Na2Pa2ZrSe6 (No. 12) / r2SCAN+rVV10 / Pa 6d orbital occupancy per atom: 2.6 / Pa 5f orbital occupancy per atom: 1.8 / DOS-weighted average of E − E_F over occupied Pa 5f states: -1.29 eV / Zr 4d orbital occupancy per atom: 2.8 / DOS-weighted average of E − E_F over occupied Zr 4d states: -2.92 eV / Se 4p orbital occupancy per atom: 4.5
Y3Mg2RhIr2In (No. 38) / r2SCAN / absorptive part of the interband relative permittivity at 3 eV: 14 / absorptive part of the interband relative permittivity at 5 eV: 6.3
ScAlTa2O8 (Imm2) / CAM-B3LYP / theoretical E_g: 7.59 eV
non-crystalline Ni5MoB4 / r2SCAN (remark: a learned potential made the glass) / harmonic c_V at 500 K: 0.526 J/g·K / harmonic c_V at 600 K: 0.540 J/g·K
CsYbO2 (No. 166) / MACE-MPA-0 (machine-learned potential) (remark: doubtful: it relaxed to a cell whose proportions differ from the given one's by over 8%) / stiffness matrix element C44: 17.01 GPa / Poisson's ratio ν_H in the Hill approximation: 0.305 / polycrystalline P-wave velocity: 3.432 km s⁻¹ / transverse wave speed c_T in a polycrystalline solid: 1.818 km s⁻¹ / Θ_D (elastic): 225.5 K
RbUV2O8 (P-3m1) / HSE06 / maximum absolute site-projected moment within U spheres: 0.88 Bohr magnetons
SmPd2As2 (No. 139) / r2SCAN / E_f: -0.91 eV per atom
Li2FeW2O8 (P-1), (012) surface / HSE06, as a correction to r2SCAN+rVV10 (remark: about 0.7 eV less on a face of like energy) / surface ionisation energy calculated with HSE06: 5.94 eV / EA (HSE06, most stable surface): 3.49 eV
Pd9NiAg2 (No. 123), -2% biaxial strain in the (001) plane / EAM (force field) / energy difference ΔE with respect to the unstrained lattice: 5.553 meV/atom / average of the two in-plane principal stresses (tension taken as positive): -3.199 GPa
HfVCAs (P-3m1) / r2SCAN / minimum V–C interatomic distance: 2.13 angstrom / minimum Hf–C interatomic distance: 2.27 angstrom / minimum V–As interatomic distance: 2.53 angstrom
Tl3V5O14 (No. 157) / r2SCAN (remark: signs depend on the cell's orientation) / electro-optic coefficient r51: 10.9 pm/V / electro-optic coefficient r13: 4.03 pm/V / electro-optic coefficient r33: -3.82 pm/V / electro-optic coefficient r11: 1.46 pm/V
Sc4Mg5Ag2 (No. 10) / r2SCAN / absorptive part of the interband relative permittivity at 0.5 eV: 103 / absorptive part of the interband relative permittivity at 0.75 eV: 58 / absorptive part of the interband relative permittivity at 1 eV: 35 / absorptive part of the interband relative permittivity at 1.25 eV: 24 / absorptive part of the interband relative permittivity at 1.5 eV: 18 / absorptive part of the interband relative permittivity at 2 eV: 13